{"compound": "HfW2Si6", "space_group": "C222, orthorhombic", "method": "r²SCAN", "unit cell volume (Z = 2) [Å³]": 254.7}
{"compound": "Hg2Cd", "space_group": "Pnnm, orthorhombic", "method": "r²SCAN", "unit cell volume [Å³]": 144.6, "number of formula units Z": 2}